First-principles data

compound & space group & system & method & remark & result \\
\hline
MgFeP & Pnma & - & DFT-r2SCAN & - & average spin moment ms per Fe site including the moments it induces 2.56 μ_B \\
monoclinic SrCuInS₃ & P2₁/m, monoclinic & - & DFT-PBEsol & doubtful & hole effective mass (harmonic mean over directions) 1.038 m_e \\
rhombohedral BaB₂HfO₆ & R3̄, rhombohedral & +2% uniaxial strain along [11-20] & DFT-r2SCAN & - & frequency of the lowest Γ-point optical mode (negative values denote imaginary frequencies) 76.53 1/cm \\
Ca12Ni6Ga & Im-3 & - & DFT-r2SCAN & - & magnetic moment per atom 0.13 μ_B/atom \\
orthorhombic RbPbAlTe₃ & Cmcm, orthorhombic & - & r2SCAN+rVV10 & - & Al–Te nearest-neighbor distance 2.58 angstrom; Pb–Te nearest-neighbor distance 3.19 angstrom; Rb–Te nearest-neighbor distance 3.69 angstrom \\
tetragonal Fr₂PbBr₂Cl₂ & I4/mmm, tetragonal & - & r2SCAN+rVV10 & - & average Bader charge of Fr 0.87 e; average Bader charge of Pb 1.26 e; average Bader charge of Br -0.76 e; average Bader charge of Cl -0.74 e \\
tetragonal MgNi₇P₂ & I4/mmm, tetragonal & - & DFT-r2SCAN & - & mean Bader atomic volume of magnesium 4.9 Å3; mean Bader atomic volume of nickel 12.3 Å3; mean Bader atomic volume of phosphorus 12.8 Å3 \\
Na2La2Ti3O10 & I4/mmm & electrons & r2SCAN + spin-orbit coupling & - & thermopower at 900 K for a doping level of 1e+18 cm⁻³ -571 μV K⁻¹; thermopower at 900 K for a doping level of 1e+19 cm⁻³ -372 μV K⁻¹; thermopower at 900 K for a doping level of 1e+20 cm⁻³ -178 μV K⁻¹; thermopower at 900 K for a doping level of 1e+21 cm⁻³ -72 μV K⁻¹ \\
double perovskite Sr₂MgMoO₆ & I4/m, tetragonal & point defect Pr_{Sr} & r2SCAN with HSE06 band edges & further charges may be stable; Its formation energy is below zero at every Fermi level, so either the crystal takes up this defect in bulk, or a competing phase that would limit it isn't listed & photoluminescence linewidth at 300 K for recombination of a valence-band hole with the defect in charge state 0 0.61 eV \\
orthorhombic Rb₂CdH₄ & Pnma, orthorhombic & - & DFT-r2SCAN & - & average Bader charge of Rb 0.81 e; average Bader charge of Cd 0.49 e; average Bader charge of H -0.53 e \\
orthorhombic MnRh₂IrO₈ & Cmmm, orthorhombic & - & r2SCAN+U & - & imaginary part of the interband dielectric function at 3 eV 7.2; imaginary part of the interband dielectric function at 5 eV 7.0 \\
C15 LaRh2 & Fd-3m & Rh 3d5/2 core level & DFT-HSE06 & - & EB referred to the Fermi level 304.69 eV \\